DFT results

According to DFT (r2SCAN), ZnGa2Al4 intermetallic (P21/m) has an electric field gradient Vzz at Zn of -2.20 ×10²¹ V/m², an EFG asymmetry parameter η at the Zn site of 0.06, a Zn quadrupolar coupling constant CQ (absolute value) of 6.50 MHz and a highest pure quadrupole resonance frequency of zinc of 1.95 MHz.